Task: estimate the r²SCAN result for Hf5In3 (space group P4/mmm).
Answer: electrons outside the atoms per formula unit 0.36

Q: What does r²SCAN give for diyttrium carbide (Y2C) (space group No. 227)?
A: The electrons outside the atoms per formula unit is 0.32.

Task: estimate the r²SCAN result for La4AlGe (space group No. 216).
Answer: electrons outside the atoms per formula unit 0.06

Q: What does r²SCAN give for NbZnAl (space group No. 38)?
A: The electrons outside the atoms per formula unit is 0.07.

Q: What does r²SCAN give for Mg11Rh2 (space group No. 217)?
A: The electrons outside the atoms per formula unit is 0.36.

Task: estimate the r²SCAN+rVV10 result for Ca6SbSe4 (space group No. 63).
Answer: electrons outside the atoms per formula unit 0.30

Q: What does r²SCAN give for LaY2Mg2 (space group No. 63)?
A: The electrons outside the atoms per formula unit is 0.08.

Task: estimate the r²SCAN+rVV10 result for Er5Sb3 (space group No. 62).
Answer: electrons outside the atoms per formula unit 0.13

Q: What does r²SCAN give for Zr8Sn (space group No. 139)?
A: The electrons outside the atoms per formula unit is 0.07.

Q: What does r²SCAN give for Sc5HfN5 (space group C2/m)?
A: The electrons outside the atoms per formula unit is 0.64.

Task: estimate the r²SCAN+rVV10 result for Rb6LuS4 (space group No. 186).
Answer: electrons outside the atoms per formula unit 0.25

Q: What does r²SCAN+rVV10 give for Cs6OBr3 (space group No. 167)?
A: The electrons outside the atoms per formula unit is 0.37.